ordered In$_{0.5}$Ga$_{0.5}$S [#140] / PET-OMAD-S (machine-learned potential) / unit cell volume: 357.4 Å³ / number of atoms in the cell: 16 / volume per atom: 22.34 Å³
ScSr$_{2}$NaSe$_{4}$ [#65] / r2SCAN / unit-cell volume: 441.0 Å³ / number of atoms in the cell: 16